C5H8F4N2O (C2/c)
functional: r2SCAN+rVV10
formation energy: -0.3 eV per atom

Hf₃S₃Se₇Ta₂ (#156), neutral sulfur monovacancy (V_{S}) (site 1 of 3), 45-atom simulation cell
functional: HSE06+D3(BJ)
density of states within about 0.4 eV of the Fermi level: 0.236 states/eV per atom

CuSn₂Ta (#129)
functional: r2SCAN
remark: metallic, and in good metals electrons carry most of the heat
bulk over shear modulus: 2.86
longitudinal sound speed: 4.14 km/s
transverse sound speed: 2.02 km/s
mean sound speed: 2.27 km/s
Debye temperature: 255 K
minimum lattice thermal conductivity: 0.65 W/(m K)

BiC₂Ti₃ (#194)
functional: r2SCAN
plasma frequency: 4.86 eV
rms Fermi velocity: 5.14 ×10⁵ m/s
resistivity times mean free path: 12.2 ×10⁻¹⁶ Ω m²
lowest plasma frequency: 2.48 eV
highest plasma frequency: 5.69 eV
resistivity times mean free path along best axis: 8.96 ×10⁻¹⁶ Ω m²

GeSi₃ (#10), biaxially strained by -1% in the (010) plane
functional: optB88-vdW
calculated band gap: 0.4 eV

C₆H₄BCl₃N₂Te (#12), using the C₆H₄BCl₃N₂Se cell parameters
functional: v2-sregTM
calculated smallest direct gap: 1.415 eV

Ag₂Br₉MgRb₃ (#164)
functional: r2SCAN+rVV10
colour CIELAB (L*): 29
colour CIELAB (a*): 14
colour CIELAB (b*): 21
colour CIELAB (C*): 25

Ga₂Pd₈Se (#12)
functional: r2SCAN
shear modulus: 30.3 GPa
Young's modulus: 85.0 GPa
Poisson ratio: 0.40
density: 10.5 g/cm³
hydrostatic bulk modulus: 145 GPa
universal anisotropy index: 0.97